TiNb3O2Cl7 (C2/c, no. 15); r2SCAN+U; formation energy per atom -2.0 eV atom⁻¹
Na3Ce3GeS8 (R-3m, no. 166); r2SCAN+rVV10; Vzz at the Na nucleus -0.08 ×10²¹ V/m²; asymmetry parameter of the electric field gradient at Na 0.08; absolute value of eQV_zz/h at the sodium nucleus 0.205 MHz; highest NQR transition frequency for Na 0.103 MHz; Vzz at the Ge nucleus -1.51 ×10²¹ V/m²; asymmetry parameter of the electric field gradient at Ge 0.00
SrNiAsH (P4/nmm, no. 129); DFT (r2SCAN); mean Bader basin volume V_Bader of Sr 18.4 Å³; mean Bader basin volume V_Bader of Ni 13.6 Å³; mean Bader basin volume V_Bader of As 24.9 Å³; mean Bader basin volume V_Bader of H 12.0 Å³
GaAl3PAs3 (Amm2); DFT (r2SCAN); maximum first-shell bond length around arsenic 2.465 Å
PtCu6Zn (P4/mmm, no. 123); DFT (r2SCAN); Pt 5d orbital occupancy per atom 9.3; DOS-weighted average of E − EF over occupied Pt 5d states -3.52 eV; Cu 3d orbital occupancy per atom 9.8; DOS-weighted average of E − EF over occupied Cu 3d states -2.99 eV; Zn 3d orbital occupancy per atom 10; DOS-weighted average of E − EF over occupied Zn 3d states -7.75 eV
Ir(HF2)F4 (C2/m); r2SCAN+rVV10 shifted to the HSE06 gap; calculated blueshift of the absorption onset from the bandgap 0.06 eV; E_onset (direct absorption, α = 10/μm) 2.99 eV; optical absorption coefficient for vertical transitions at a wavelength of 589 nm 0.15 per μm; theoretical maximum power conversion efficiency of a 0.5 μm thick solar cell from direct absorption 10.5 %
Ni14IrPt (Amm2, no. 38); r2SCAN + spin-orbit coupling; μ₀M_spin 0.72 T
zirconium monosulfide (I41md, no. 109), (103) facet, S termination above ZrS, from the bulk band edges; hybrid DFT (HSE06); E_vac − E_VBM 3.8 eV
Rb5Nb3OF18 (I4cm, no. 108); DFT (r2SCAN); F 2p orbital occupancy per atom 5.6; band center ε_2p − E_VBM of occupied F states -1.73 eV
CsMgSb (P4/nmm); r2SCAN+rVV10; mass per unit volume 4.33 g/cc; formation energy with respect to competing phases -103 meV/atom; E_coh 2.55 eV atom⁻¹
LiEuPSe4 (Ama2, no. 40); PBEsol+U; electronic part of the relative permittivity (εel) 6.80; refraction index 2.61; birefringence 0.223; electronic zero-frequency reflectivity R(0) 0.199; electronic polarisability 27.4 Å³ per formula unit; max. polar LO freq. 429 cm⁻¹
AgCd2InSe4 (I-42m, no. 121), substitutional Y on the Cd site, in the growth that favours it most; r2SCAN+rVV10 with HSE06 band edges; formation energy in the +1 charge state with the Fermi level at the valence band maximum 0.28 eV; formation energy in the 0 charge state with the Fermi level at the valence band maximum 1.47 eV
Pb3TeO4I2 (Amm2, no. 38); DFT (r2SCAN); B/G ratio 1.91; longitudinal wave velocity 3.10 km s⁻¹; transverse acoustic velocity 1.72 km s⁻¹; average sound velocity 1.92 km s⁻¹; θ_Debye 201 K; minimum lattice thermal conductivity 0.45 W/(m K)
IrAl4Ge (I41/amd); DFT (r2SCAN); electron–phonon coupling constant λ 0.38; partial λ of the lowest three phonon branches relative to λ_tot 19 %; SC transition temperature (Tc) 0.25 K; Tc (anisotropic) 0.26 K; Tc^McMillan 0.30 K; Allen–Dynes Tc 0.31 K
a-La0.1818Hf0.1818O0.6364, substitutional B on the Hf site, mean over sites; hybrid DFT (HSE06) (remark: this method missed its lab check; a learned potential made the glass; only 3 of 6 sites gave a value); vertical defect level above Ev, charge state 0 to -1 2.56 eV; vertical CTL (0 → -1) depth from the CBM 2.83 eV
PbSb2Te4 (R-3m, no. 166), (10-110) facet, Te termination above Sb, from the bulk band edges; hybrid DFT (HSE06); CBM depth below vacuum 4.0 eV
Ti5B2Sb (I4/mcm); DFT (r2SCAN); absolute value of eQV_zz/h at the antimony nucleus 119 MHz; highest NQR transition frequency for Sb 35.6 MHz
Li2TaNbO6 (R3, no. 146), Ta vacancy, in the growth that favours it most; r2SCAN with HSE06 band edges; formation energy in the +3 charge state with the Fermi level at the valence band maximum 2.88 eV; formation energy in the +2 charge state with the Fermi level at the valence band maximum 3.43 eV; formation energy in the 0 charge state with the Fermi level at the valence band maximum 6.30 eV; formation energy in the -1 charge state with the Fermi level at the valence band maximum 8.77 eV; formation energy in the -2 charge state with the Fermi level at the valence band maximum 11.47 eV; formation energy in the -3 charge state with the Fermi level at the valence band maximum 14.25 eV
R-3m CuRhO2(01-12) on I-4 ZnAl2Te4(001), fit 3; r2SCAN+rVV10; interface separation energy 1.08 J/m²; shortest interfacial contact distance 1.78 Å; interfacial dipole energy -0.402 eV
K2GdIrO6 (Fm-3m); DFT (r2SCAN); Ir–O nearest-neighbor distance 1.89 Å; Gd–O nearest-neighbor distance 2.26 Å; K–O nearest-neighbor distance 2.94 Å
YAlC (Cmcm, no. 63); r2SCAN + spin-orbit coupling (remark: The undoped crystal's own electrons and holes change the coefficient by 10 μV/K or more up to 10²¹ per cm³ at 300 K, up to 10²¹ at 600 K and up to 10²¹ at 900 K, and the second set's often at heavier doping and lower temperature too. Those values, of which some even have their sign reversed, hang on the overlap, and on giving electrons and holes the same relaxation time. r2SCAN can close a real gap. HSE06 gives these bands no gap); σaa/τ at zero doping and T = 300 K 110 ×10¹⁸ per Ω m s; σaa/τ at zero doping and T = 600 K 110 ×10¹⁸ per Ω m s; σaa/τ at zero doping and T = 900 K 100 ×10¹⁸ per Ω m s; undoped electrical conductivity over relaxation time along the b axis at 300 K 130 ×10¹⁸ per Ω m s; undoped electrical conductivity over relaxation time along the b axis at 600 K 120 ×10¹⁸ per Ω m s; undoped electrical conductivity over relaxation time along the b axis at 900 K 120 ×10¹⁸ per Ω m s
Fe2IrB (Cmcm, no. 63); DFT (r2SCAN); interband contribution to ε2 at 3 eV 14; interband contribution to ε2 at 5 eV 9.1
SrB2C2 (I4/mcm, no. 140); DFT (r2SCAN); V/N 12 Å³ per atom
TiVN (P21/c); DFT (r2SCAN); Vzz at the Ti nucleus -3.85 ×10²¹ V/m²; asymmetry parameter of the electric field gradient at Ti 0.74; absolute value of eQV_zz/h at the titanium nucleus 23.0 MHz; highest NQR transition frequency for Ti 4.64 MHz; Vzz at the V nucleus -2.72 ×10²¹ V/m²; asymmetry parameter of the electric field gradient at V 0.44